Simulation summary

[r²SCAN] barium gallate (BaGa2O4) in Fd-3m, cubic: hole mass (harmonic mean over directions) = 1.852 m_e, highest zone-centre vibration of the computed cell = 709.2 cm⁻¹
[r²SCAN+rVV10 shifted to the HSE06 gap] RbBiSeS in R3m: refractive index at 589 nm (across c) = 3.37, refractive index at 589 nm (along c) = 2.91
[r²SCAN+rVV10 with HSE06 band edges] Hg2PBrCl in C2/m, monoclinic, Se replacing Cl (remark: further charges may be stable): transition level above valence band (+3/+1) = 0.33 eV, transition level below conduction band (+3/+1) = 1.80 eV, transition level above valence band (+1/-1) = 0.80 eV, transition level below conduction band (+1/-1) = 1.33 eV
[r²SCAN] Cu2Cr3SbS8 in R-3m, rhombohedral: mean Bader basin volume (Cu) = 13.9 Å³, mean Bader basin volume (Cr) = 9.6 Å³, mean Bader basin volume (Sb) = 15.2 Å³, mean Bader basin volume (S) = 22.5 Å³
[r²SCAN] Ga3Sn(BO3)4 in R32, rhombohedral: mean Bader basin volume (Ga) = 6.9 Å³, mean Bader basin volume (Sn) = 14.4 Å³, mean Bader basin volume (B) = 1.4 Å³, mean Bader basin volume (O) = 12.6 Å³
[r²SCAN] ScZrPtCu intermetallic in F-43m, cubic: states at the Fermi level per eV per atom of its element (Sc 3d) = 0.75, states at the Fermi level per eV per atom of its element (Zr 4d) = 1.27, states at the Fermi level per eV per atom of its element (Pt 5d) = 0.25, states at the Fermi level per eV per atom of its element (Cu 3d) = 0.14
[r²SCAN+D4] MgK2ZnH2F4 in I4/mmm (remark: doubtful: the cell and its end members may not have kept one structure): energy of mixing from MgK2ZnF6 and MgK2ZnH6 in the Fm-3m structure = -30.05 meV/atom
[r²SCAN] La2YFeSn intermetallic in P4/mmm, tetragonal: plasma frequency = 3.68 eV, rms Fermi velocity = 5.16 ×10⁵ m/s, resistivity times mean free path = 20.6 ×10⁻¹⁶ Ω m², lowest plasma frequency = 2.64 eV, highest plasma frequency = 4.10 eV, resistivity times mean free path along best axis = 17.5 ×10⁻¹⁶ Ω m²
[r²SCAN] Ti2RhPd intermetallic in I4/mmm, tetragonal: plasma frequency = 4.50 eV, rms Fermi velocity = 3.55 ×10⁵ m/s, resistivity times mean free path = 10.2 ×10⁻¹⁶ Ω m², lowest plasma frequency = 3.57 eV, highest plasma frequency = 4.90 eV, resistivity times mean free path along best axis = 8.81 ×10⁻¹⁶ Ω m²
[r²SCAN] vanadium cobalt arsenide (VCoAs) in Pnma, orthorhombic, absolute temperature 300 K: frequency below which heat is carried (50%) = 100 cm-1, frequency below which heat is carried (90%) = 210 cm-1
[r²SCAN+rVV10] TiIr3(100) on a TiPtSn(100) substrate: shortest distance across = 2.61 Å, interface dipole = 0.58 eV
[r²SCAN with HSE06 band edges] TeSeO4 in Cc, monoclinic, N replacing O, 4a position with (x, y, z) = (0.19, 0.39, 0.18) (remark: further charges may be stable): transition level above valence band (+1/-1) = 0.96 eV, transition level below conduction band (+1/-1) = 3.23 eV
[r²SCAN] HfNiSb in P-6m2: plasma frequency = 4.26 eV, rms Fermi velocity = 4.24 ×10⁵ m/s, resistivity times mean free path = 12.4 ×10⁻¹⁶ Ω m², lowest plasma frequency = 4.00 eV, highest plasma frequency = 4.75 eV, resistivity times mean free path along best axis = 9.33 ×10⁻¹⁶ Ω m²
[r²SCAN] hafnium diarsenide (HfAs2) in P4/nmm, tetragonal: mean Bader basin volume (Hf) = 13.5 Å³, mean Bader basin volume (As) = 21.5 Å³
[HSE06 + SOC] calcium copper zinc phosphide (Ca3Cu2Zn2P4) in P-3m1, trigonal: undoped Seebeck coefficient (a, 600 K) = 333 μV/K, undoped Seebeck coefficient (a, 900 K) = 218 μV/K, undoped Seebeck coefficient (c, 600 K) = -600 μV/K, undoped Seebeck coefficient (c, 900 K) = -496 μV/K
[r²SCAN+rVV10] a-Si78N6H16 (2.285 g/cm3) (remark: a learned potential made the glass): pressure = 2.1 GPa
[r²SCAN] sodium protactinium tantalum nitride (Na4Pa3TaN8) in R-3m, rhombohedral: field gradient Vzz (Pa) = 74.0 ×10²¹ V/m², field gradient's asymmetry (Pa) = 0.09, field gradient Vzz (Ta) = 13.8 ×10²¹ V/m², field gradient's asymmetry (Ta) = 0.00, quadrupole coupling size (Ta) = 1059 MHz, highest NQR line (Ta) = 227 MHz
[r²SCAN+rVV10 shifted to the HSE06 gap] potassium lead uranium sulfide (K2Pb2US6) in C2/m, monoclinic: refractive index at 589 nm (perpendicular to the ab plane) = 2.35, refractive index at 589 nm (along a) = 2.89, refractive index at 589 nm (along b) = 2.90
[r²SCAN] calcium ruthenium hydride (Ca2RuH6) in Fm-3m, cubic: calculated band gap = 2.8 eV
[r²SCAN+U] aluminum vanadium tungsten oxide (AlVWO6) in P-31c, trigonal: shear modulus = 67.2 GPa, Young's modulus = 182 GPa, Poisson ratio = 0.35, density = 6.50 g/cm³, hydrostatic bulk modulus = 199 GPa, universal anisotropy index = 2.2
[r²SCAN] CsSiF5 in Imm2, orthorhombic: calculated least direct gap = 7.55 eV
[r²SCAN] Sr5ZnIn2 intermetallic in Pbam, orthorhombic: elastic constant (C11) = 39.6 GPa, elastic constant (C12) = 11.1 GPa, elastic constant (C13) = 11.4 GPa, elastic constant (C22) = 42.5 GPa, elastic constant (C23) = 14.9 GPa, elastic constant (C33) = 51.4 GPa
[r²SCAN+rVV10] thallium actinium hafnium sulfide (Tl2Ac2HfS6) in C2/m, monoclinic: electron mass (along b) = 0.52 m_e, electron mass (along a) = 0.54 m_e, electron mass (normal to the ab plane) = 1.0 m_e
[HSE] KTlBi intermetallic in C2/m, monoclinic: calculated band gap = 0.0 eV